HSE06+D3 predicts that LiBa(CO3)F in P-6c2 has a magnetic moment per formula unit of 0.00 μB.
r2SCAN+rVV10 gives BaIn2P2 in R-3m a net moment of 0.00 μB/formula unit.
r2SCAN+rVV10 gives Mo6AsTe6Br in R-3 a magnetic moment per formula unit of 0.00 μB.
HSE06 hybrid DFT predicts that Mg3BeO4 in P1 has a total moment μ_tot of 0.00 μB per formula unit.
r2SCAN meta-GGA gives GeSiO4 in R3 a magnetic moment per formula unit of 0.00 μB.
r2SCAN+rVV10 gives Mg2PbAs2 in P-3m1 a total magnetic moment per formula unit of 0.00 μB.
r2SCAN meta-GGA predicts that CuAlOSe in P4/nmm has a net moment per formula unit of 0.00 μB.
r2SCAN+rVV10 predicts that Co2RhAl in P4/mmm (remark: another spin order may be lower) has a total spin moment of 3.88 μB/formula unit.
r2SCAN+rVV10 gives Pb2MgF6 in R3 a magnetic moment of 0.00 μB per formula unit.
r2SCAN+rVV10 predicts that CaRu2As2 in I4/mmm has a magnetic moment of 0.00 μB/formula unit.
DFT (PBE) gives NiCuBe2 in Fm-3m a magnetic moment per formula unit of 0.00 μB.
r2SCAN meta-GGA gives KCdGeF7 in C2 a total spin moment of 0.00 μB/formula unit.
HSE12s gives NbCrSe5 in P2_1/m a total magnetic moment of 3.00 μB per formula unit.
HSE06 hybrid DFT gives TiHg in P4/mmm (remark: other calculations of this phase find no net moment) a total magnetic moment of 1.00 μB/formula unit.
r2SCAN meta-GGA predicts that Mn7Co16OsSi8 in Fm-3m has a total spin moment of 41.00 μB/formula unit.
r2SCAN+rVV10 predicts that Ba2AcN2 in P-3m1 has a magnetic moment per formula unit of 0.00 μB.